Computed values

FeI3O9 (space group P63) / DFT-LDA (remark: not the ground state; doubtful: it relaxed to a cell whose proportions differ from the given one's by over 8%) / M_tot per f.u. 5.00 μB
AlTbB4 (space group Pbam, orthorhombic) / DFT (r2SCAN) (remark: 4f moments left out) / M_tot per f.u. 0.00 μB
NaLa4InGe2Te3 (space group P3m1) / DFT (r2SCAN) / M_tot per f.u. 0.00 μB
NbTa2B4 (space group Immm, orthorhombic) / DFT (r2SCAN) / M_tot per f.u. 0.00 μB
Ti2Mo2Au6N3 (space group R-3m) / DFT (r2SCAN) / M_tot per f.u. 0.00 μB
BiGeSe4 (space group P21/c) / r²SCAN+rVV10 / M_tot per f.u. 0.00 μB
Si29C31 (space group Cm) / DFT (r2SCAN) / M_tot per f.u. 0.00 μB
ZrPdAg (space group I4mm) / DFT (r2SCAN) / M_tot per f.u. 0.00 μB
CoPt4Cu3 (space group P1) / hybrid DFT (HSE06) (remark: another spin order may be lower) / M_tot per f.u. 2.80 μB
Ni4Pt8VTa3 (space group I222, orthorhombic) / N12 / M_tot per f.u. 0.38 μB
Nb3Zr2Mg2B12 (space group R-3m, rhombohedral) / DFT (r2SCAN) / M_tot per f.u. 0.00 μB
Co8MoCr (space group P4/m, tetragonal) / r²SCAN+rVV10 (remark: doubtful; another spin order may be lower) / M_tot per f.u. 10.88 μB